HSEsol gives monoclinic Ca$_{36}$N$_{11}$HTe$_{18}$ (C2) a cell volume of 3212 Å³ and a number of formula units Z of 2.
r²SCAN+U predicts that monoclinic Li$_2$CoO$_3$ (lithium cobalt oxide) (C2/c) has a conventional cell volume of 382.1 Å³ and a number of formula units Z of 8.
LDA gives rhombohedral Hg$_3$Pb$_2$SSe$_4$ (R3m) (remark: doubtful: the cells may differ in a second way, such as a distortion that only some of them made, so their differences needn't come from the stated change) a unit-cell volume (hexagonal axes, Z = 3) of 851.9 Å³ and a volume per atom of 28.40 Å³.
PBEsol predicts that cubic intermetallic SrHg (Pm$\bar{3}$m) has a unit cell volume (Z = 1) of 60.40 Å³ and a volume per atom of 30.20 Å³.
HSE06 predicts that monoclinic SrAl$_2$O$_4$ (strontium aluminum oxide) (P2$_1$/m) has a volume of the unit cell (14 atoms) of 155.2 Å³.
r2SCAN gives orthorhombic Mn$_3$BC (Cmcm) a unit cell volume (Z = 4) of 191.4 Å³ and a volume per atom of 9.570 Å³.
r²SCAN+D3(BJ)-ATM gives wolframite-type MoMgO$_4$ a cell volume V of 129.6 Å³ and a number of atoms in the cell of 12.
r²SCAN+rVV10 gives Ba3Ca3TlBi2F (Amm2) a unit-cell volume of 694.2 Å³ and a number of formula units Z of 2.
LDA gives hexagonal LuTaN$_2$ (lutetium tantalum nitride) (P6$_3$/mmc) a unit cell volume (Z = 2) of 88.73 Å³.
PBEsol predicts that hexagonal intermetallic LiNi (P$\bar{6}$m2) has a cell volume V of 21.76 Å³ and a number of atoms in the cell of 2.
HSE06 predicts that cubic intermetallic VCo (Pm$\bar{3}$m) has a unit cell volume of 24.56 Å³ and a number of formula units Z of 1.
SevenNet-l3i5 (machine-learned potential) gives cubic Lu$_2$Mn$_2$O$_7$ (lutetium manganese oxide) (Fd$\bar{3}$m) a volume of the unit cell of 969.9 Å³, a number of atoms in the cell of 88 and a volume per atom of 11.02 Å³.
r2SCAN predicts that orthorhombic Cs$_2$PbSb$_2$ (cesium lead antimonide) (Ibam) has a conventional cell volume (20 atoms) of 993.0 Å³.
r2SCAN gives monoclinic PaRbGeO$_5$ (C2/c) a cell volume of 539.5 Å³ and a number of formula units Z of 4.
r2SCAN gives RbSr2OsO5 (Immm) a conventional cell volume (18 atoms) of 277.9 Å³.
HSE06+D3 predicts that trigonal SnIn$_{12}$Si$_{11}$Se$_{36}$ (P3m1) has a unit cell volume of 1430 Å³ and a number of atoms in the cell of 60.